DFT results

HSE06 + SOC predicts that free holes in monoclinic NiP<sub>2</sub>Se<sub>6</sub> [No. 5] has a thermopower at room temperature for a doping level of 1e+18 cm⁻³ of 440 uV/K, a thermopower at room temperature for a doping level of 1e+19 cm⁻³ of 250 uV/K, a thermopower at room temperature for a doping level of 1e+20 cm⁻³ of 103 uV/K and a thermopower at room temperature for a doping level of 1e+21 cm⁻³ of 60 uV/K. r2SCAN gives tetragonal CaZrIr<sub>4</sub>Si<sub>4</sub> [No. 123] a K<sub>0</sub> of 187 GPa. r2SCAN+rVV10 predicts that Sr2InSe4 [P-1] has an electron density-of-states effective mass of 2.2 mₑ, a conduction band effective density of states N<sub>c</sub> at room temperature of 8.1e+19 cm^-3, an E<sub>CB2</sub> − E<sub>CB1</sub> of 0.00 eV, a hole eff. mass of 2.7 mₑ, a hole DOS mass m<sub>dh</sub> of 4.2 mₑ and an effective density of states in the valence band at room temperature of 2.1e+20 cm^-3. r2SCAN gives monoclinic Ca<sub>3</sub>Pt<sub>2</sub>Si<sub>4</sub> [No. 12] an unscreened plasma energy of the conduction electrons of 4.11 eV, a smallest eigenvalue of the unscreened plasma frequency tensor of 1.44 eV, a lowest plasmon frequency of 14.59 eV, a solar absorptivity of the opaque material of 51 %, a daylight transmission at 10 nm thickness of 37 % and a spectral width of the hyperbolic regime of 0.79 eV. HSE06 predicts that monoclinic rubidium ozonide (RbO<sub>3</sub>) [No. 14] has a high-frequency relative permittivity of 2.33, a real part of the refractive index of 1.53, a birefringence magnitude of 0.242, a R (below E<sub>g</sub>) of 0.043 and an electronic polarizability of 5.19 Å³ per formula unit. r2SCAN+rVV10 predicts that monoclinic Ba<sub>6</sub>RhAs<sub>2</sub>Cl<sub>3</sub> [No. 12] has an average Bader charge of Ba of 1.31 e, an average Bader charge of Rh of -1.58 e, an average Bader charge of As of -1.83 e and an average Bader charge of Cl of -0.88 e. r2SCAN predicts that Ta3Ge2 [P4/mbm] (remark: metallic, and in good metals electrons carry most of the heat) has a B/G of 2.11, a longitudinal sound velocity of 4.91 km/s, a speed of sound (transverse waves) of 2.64 km/s, a Debye velocity of 2.95 km/s, a Debye temperature θ<sub>D</sub> of 345 K and a κ<sub>min</sub> of 0.88 W/(m·K). HSE06 predicts that rhombohedral BBO (BaB<sub>2</sub>O<sub>4</sub>) [No. 161] has a high-frequency relative permittivity of 2.58, a frequency of the lowest-lying optic mode at the zone centre of 48 1/cm and a maximum phonon frequency ω<sub>max</sub> at Γ (with NAC) of 1565 1/cm. r2SCAN+U predicts that triclinic Ca<sub>2</sub>ZrMoO<sub>6</sub> [No. 2] has a m<sub>e</sub>* of 0.93 mₑ. r2SCAN+U shifted to the HSE06 gap gives Fe6O7F5 [Pm] an index of refraction at 589 nm along a principal axis tilted 42° from a of 2.04, a principal index of refraction at λ = 589 nm with vibration direction 46° from c of 3.55 and an index of refraction along b at a wavelength of 589 nm of 4.23. r2SCAN gives BaPt2Ga2 [P4/nmm] a wavelength of the reflectance dip of 420 nm and a reflectance at the local minimum of the reflection spectrum of 40 %. HSE06 predicts that orthorhombic In<sub>2</sub>AlN<sub>3</sub> [No. 36] has a theoretical smallest direct gap of 2.10 eV. PBEsol gives tetragonal LiAgSO<sub>4</sub> [No. 82] a static dielectric constant ε<sub>0</sub> of 6.0. r2SCAN predicts that hexagonal Zr<sub>5</sub>Si<sub>3</sub>N [No. 193] has an E<sub>form</sub> of -1.17 eV/atom. r2SCAN predicts that hexagonal Zr<sub>10</sub>Ir<sub>3</sub>Pt<sub>3</sub> [No. 189] has an imaginary part of the interband dielectric function at 3 eV of 15 and an imaginary part of the interband dielectric function at 5 eV of 11. r2SCAN+rVV10 predicts that amorphous Si<sub>0.51</sub>Ca<sub>0.49</sub>O<sub>1.51</sub> (remark: a learned potential made the glass) has a mass density of 2.828 g cm⁻³, an E of 71.710 GPa, an average coordination number of the cations of 5.013, a mean bond length ⟨d⟩ of 2.075 Å and an energy of formation ΔE<sub>f</sub> of -3.212 eV/atom. PBEsol gives RbScGaF7 [Immm] an E<sub>onset</sub> (α = 10 μm⁻¹) of 6.662 eV, a reflectivity at 589 nm of 5.324 %, a refractive index at a wavelength of 589 nm of 1.600, an extinction coefficient at 589 nm of 0.000, a refractive index at a wavelength of 193 nm of 1.962 and an extinction coefficient at 193 nm of 0.109. In the lab, CoO (Fm-3m) shows a bulk modulus of 185 GPa (polycrystal, 298 K). r2SCAN+U gives wurtzite CoO [P63mc] a K<sub>0</sub> of 144 GPa. r2SCAN+rVV10 predicts that monoclinic SbI<sub>2</sub>Br<sub>3</sub>Cl<sub>6</sub> [No. 12] has an occupied Br 4p band center relative to the valence band maximum of -1.95 eV, a per-atom electron population of the occupied Cl(3p) states of 5.4 and an occupied Cl 3p band center relative to the valence band maximum of -1.65 eV. HSE06 gives Sb on Sn's site in Ag2SnSe2S [Cmc21] (remark: further charges may be stable) a (1−/1+) CTL above the VBM of 0.35 eV and a (1−/1+) CTL below the CBM of 0.46 eV. HISS predicts that WCo4NiSi9 [R3m] (-2.4% uniaxial strain along [1-100]) has a density of states within about 0.4 eV of the Fermi energy of 0.232 states/eV per atom. HSE06 gives the sulfur–calcium complex (SN–CaGa) in gallium nitride (GaN) (remark: shallow levels aren't counted) a highest charge state in which the defect is stable of 1 e and a lowest stable net charge of 0 e. r2SCAN predicts that rhombohedral Ba<sub>2</sub>YBiO<sub>6</sub> [No. 148] has a per-atom electron population of the occupied Ba(5p) states of 5.9, an occupied Ba 5p band center relative to the valence band maximum of -10.47 eV, a per-atom electron population of the occupied Y(4d) states of 1.3, an occupied Y 4d band center relative to the valence band maximum of -2.05 eV, a per-atom electron population of the occupied Bi(6s) states of 0.9 and an occupied Bi 6s band center relative to the valence band maximum of -8.10 eV. PBEsol gives tetragonal NaMg<sub>2</sub>AlS<sub>4</sub> [No. 121] ((100) in-plane biaxial strain of -2.4%) a strain energy of 5.179 meV per atom and a mean in-plane stress σ<sub>∥</sub> (positive = tensile) of -1.581 GPa.